Computed values

[r2SCAN] chromium arsenide (P6_3/mmc): largest spin moment within a sphere = 2.84 μB, mean spin splitting in the top 1 eV of filled states = 0.295 eV, mean spin splitting in the bottom 1 eV of empty states = 0.22 eV, largest spin polarisation of a current = 0.0 %, best other order less best altermagnet = 26 meV per magnetic atom [experiment: CrAs (MnP type, Pnma): ordered moment 1.7 μB (for Cr, double helical order)]
[r2SCAN] Er5Si3C (P6_3/mcm): plasma frequency = 2.05 eV, rms Fermi velocity = 2.22 ×10⁵ m/s, resistivity times mean free path = 28.8 ×10⁻¹⁶ Ω m², lowest plasma frequency = 1.30 eV, highest plasma frequency = 3.04 eV, resistivity times mean free path along best axis = 14.8 ×10⁻¹⁶ Ω m²
[r2SCAN] Mg3Ir2In (Cmmm): electrons per atom (filled shells, Ir 5d) = 8.5, band centre from the Fermi level (filled shells, Ir 5d) = -2.24 eV, electrons per atom (filled shells, In 5s) = 1.4, band centre from the Fermi level (filled shells, In 5s) = -6.50 eV, electrons per atom (filled shells, In 5p) = 3.1, band centre from the Fermi level (filled shells, In 5p) = -3.28 eV
[rev-vdW-DF2] BaPbI (R-3m), freestanding sheet, number of layers: 1: cleavage energy = 0.16 J/m²
[HSE06] WPd2Ag (P4/mmm): computed band gap = 0.00 eV
[r2SCAN] Na2Ag2HfSe4 (C2/m): electrons per atom (filled shells, Ag 4d) = 9.8, band centre from the valence band top (filled shells, Ag 4d) = -4.13 eV, electrons per atom (filled shells, Hf 5d) = 2.6, electrons per atom (filled shells, Se 4p) = 4.9, band centre from the valence band top (filled shells, Se 4p) = -2.89 eV
[r2SCAN] RaPtTeO6 (P312): distance to the next valence band = 0.07 eV
[r2SCAN + spin-orbit coupling] CaZn(AsO4)F (C2/c), free holes: Seebeck coefficient at 600 K (doping 1e+18 per cm³) = 804 μV/K, Seebeck coefficient at 600 K (doping 1e+19 per cm³) = 605 μV/K, Seebeck coefficient at 600 K (doping 1e+20 per cm³) = 407 μV/K, Seebeck coefficient at 600 K (doping 1e+21 per cm³) = 210 μV/K
[HISS] Ga2NP (R3m), +1.5% equibiaxial strain in (0001): computed band gap = 0.18 eV
[r2SCAN] La3MnIn3Ge2 (P-62m): nearest neighbours (Mn–In) = 2.90 Å, nearest neighbours (In–Ge) = 2.96 Å, nearest neighbours (La–Mn) = 3.13 Å
[r2SCAN] Pd12PtIn3 (P4/mmm): interband ε2 (3 eV) = 10, interband ε2 (5 eV) = 6.0
[r2SCAN+rVV10] Cs2NaSbBr6 (Fm-3m): nearest neighbours (Sb–Br) = 2.78 Å, nearest neighbours (Na–Br) = 2.84 Å, nearest neighbours (Cs–Br) = 3.97 Å
[MS1] CmS2 (P21/m), +0.8% uniaxial strain along [001]: net magnetic moment = 0.00 μB per atom
[r2SCAN+rVV10] AcGaSe2 (P2_1/m): electrons per atom (filled shells, Se 4p) = 4.5, band centre from the valence band top (filled shells, Se 4p) = -2.30 eV
[r2SCAN+rVV10] CaI2·4H2O (P2_1/c): volume = 15.0 Å³ per atom
[at 0 K, r2SCAN+rVV10] RbBa2P5O15 (Pc): largest clamped Pockels coefficient r = 0.96 pm/V, largest clamped n³r = 3.9 pm/V, clamped n³r over the permittivity along the field in the best direction = 0.57 pm/V
[r2SCAN+rVV10] Pb6Sb2AsI3 (C2/m): states at the Fermi level per eV per atom of its element (I 5p) = 0.00
[r2SCAN+U] LaCrF6 (Fm-3m): energy above hull = 85 meV/atom, density = 3.32 g/cm³
[r2SCAN+rVV10] B2 barium telluride: bulk modulus = 36 GPa [experiment: bulk modulus 27.5 GPa (8-coordinate, high-pressure phase)]
[r2SCAN] Ba6IrAg (P-31c): electrons outside the atoms per formula unit = 0.03
[r2SCAN] PbHF3 (P21/m): energy above hull = 0.0 meV/atom, cohesive energy = 3.78 eV/atom, density = 7.04 g/cm³, formation energy with spin-orbit coupling = -2.147 eV/atom
[PBEsol] Mo5Pt4 (I4/mmm), (110) facet, 5.9 Å thick: computed band gap = 0.00 eV
[r2SCAN] Sc6NbAl3 (P2_1/m): states at the Fermi level = 0.82 per eV per atom
[PBEsol] La2Cu2Cd (Immm): lattice constant a = 4.531 Å, lattice constant b = 5.973 Å, lattice constant c = 8.342 Å, density = 7.610 g/cm³, mean distance to the nearest neighbour = 2.775 Å